First-principles data

Ba$_{2}$UVO$_{6}$ (barium uranium vanadium oxide) (R$\bar{3}$m, #166) was studied in r2SCAN+U, where its m*$_{DOS}$ (electrons) equals 1.5 m_0, its effective density of states in the conduction band at room temperature equals 4.6e+19 per cm³, its energy offset of the next same-spin conduction band equals 1.02 eV, its separation between the spin-up and spin-down conduction band minima equals 0.90 eV, its hole effective mass equals 2.1 m_0 and its valence-band density-of-states effective mass equals 2.7 m_0.

orthorhombic Ba2MnInS5 (#36) was studied in r2SCAN+rVV10, where its m*$_{DOS}$ (electrons) equals 3.1 m_0, its effective density of states in the conduction band at room temperature equals 1.4e+20 per cm³, its energy offset of the next same-spin conduction band equals 0.13 eV, its hole effective mass equals 5.2 m_0, its valence-band density-of-states effective mass equals 8.3 m_0 and its effective density of states at the valence band edge at room temperature equals 6e+20 per cm³.